Calculations on Y2RhAl4Ge2 in I4/mmm with DFT-r2SCAN yield a colour CIELAB (L*) of 72, a colour CIELAB (a*) of 0.00, a colour CIELAB (b*) of -3 and a colour CIELAB (C*) of 3.
With DFT-r2SCAN, we obtain for NbFe3B2 in Cmmm a colour CIELAB (L*) of 79, a colour CIELAB (a*) of 0.00, a colour CIELAB (b*) of 5 and a colour CIELAB (C*) of 5.
Calculations on Ni2ZrGe in Cmcm with DFT-r2SCAN yield a colour CIELAB (L*) of 79, a colour CIELAB (a*) of 0.00, a colour CIELAB (b*) of 4 and a colour CIELAB (C*) of 4.
Calculations on ZnIn2Ga3 in Cm with DFT-r2SCAN yield a colour CIELAB (L*) of 94, a colour CIELAB (a*) of 0.00, a colour CIELAB (b*) of 0.00 and a colour CIELAB (C*) of 0.00.
With DFT-r2SCAN, we obtain for AuHf4N2S in P-6m2 a colour CIELAB (L*) of 80, a colour CIELAB (a*) of 0.00, a colour CIELAB (b*) of 10 and a colour CIELAB (C*) of 10.
Calculations on Y2ZnB2 in Cmmm with DFT-r2SCAN yield a colour CIELAB (L*) of 72, a colour CIELAB (a*) of -3, a colour CIELAB (b*) of 1 and a colour CIELAB (C*) of 3.
Calculations on Ta2NbMo2 in C2/m with DFT-r2SCAN yield a colour CIELAB (L*) of 79, a colour CIELAB (a*) of 1, a colour CIELAB (b*) of 0.00 and a colour CIELAB (C*) of 1.
Calculations on Hf2Ge in P-62m with DFT-r2SCAN yield a colour CIELAB (L*) of 81, a colour CIELAB (a*) of -7, a colour CIELAB (b*) of 12 and a colour CIELAB (C*) of 14.
With DFT-r2SCAN, we obtain for ScPt8 in I4/mmm a colour CIELAB (L*) of 83, a colour CIELAB (a*) of 1, a colour CIELAB (b*) of 5 and a colour CIELAB (C*) of 5.
Calculations on Ta3MoCo2 in Fmm2 with DFT-r2SCAN yield a colour CIELAB (L*) of 82, a colour CIELAB (a*) of 0.00, a colour CIELAB (b*) of 3 and a colour CIELAB (C*) of 3.
With r²SCAN+rVV10, we obtain for AuSn2Se4 in Cc a colour CIELAB (L*) of 63, a colour CIELAB (a*) of 0.00, a colour CIELAB (b*) of -2 and a colour CIELAB (C*) of 2.
Calculations on Y6Te5Se in C2/m with r²SCAN+rVV10 yield a colour CIELAB (L*) of 62, a colour CIELAB (a*) of 11, a colour CIELAB (b*) of 27 and a colour CIELAB (C*) of 29.
With DFT-r2SCAN, we obtain for Au4Ga2Sn in Cmmm a colour CIELAB (L*) of 89, a colour CIELAB (a*) of 2, a colour CIELAB (b*) of 2 and a colour CIELAB (C*) of 2.
Calculations on TaMnRu2 in Fm-3m with DFT-r2SCAN yield a colour CIELAB (L*) of 79, a colour CIELAB (a*) of -1, a colour CIELAB (b*) of -2 and a colour CIELAB (C*) of 2.
Calculations on Gd3GaO in Pm-3m with DFT-r2SCAN yield a colour CIELAB (L*) of 80, a colour CIELAB (a*) of 1, a colour CIELAB (b*) of 6 and a colour CIELAB (C*) of 7.
With DFT-r2SCAN, we obtain for Pt2Cu2P in Ccc2 a colour CIELAB (L*) of 74, a colour CIELAB (a*) of -1, a colour CIELAB (b*) of 0.00 and a colour CIELAB (C*) of 1.